When trigonal Ga3Ge2O14SbSr3 in P321 (+3% (0001) biaxial strain) is calculated with r2SCAN+D3(BJ), the frequency of the lowest Γ-point optical mode (negative values denote imaginary frequencies) is 39.87 cm-1, the average ε_∞ is 3.231, the mean long-wavelength refractive index is 1.798 and the birefringence (n_e − n_o) is -0.001.
When tetragonal GeO4V in I-4 (uniaxial [001] strain of -2%) is calculated with r2SCAN, the frequency of the lowest Γ-point optical mode (negative values denote imaginary frequencies) is 134.0 cm-1.
We ran r2SCAN on Cs4CdZnSn2 in C2/m and found that its frequency of the lowest Γ-point optical mode (negative values denote imaginary frequencies) is 30.22 cm-1.
When orthorhombic Al2B2GaP5 in Imm2 is calculated with r2SCAN, the frequency of the lowest Γ-point optical mode (negative values denote imaginary frequencies) is 98.64 cm-1, the average lattice thermal conductivity at room temperature is 36.94 W/(m K) and the lattice thermal conductivity (κ_xx + κ_yy + κ_zz)/3 at room temperature with one isotope per element is 38.10 W/(m K).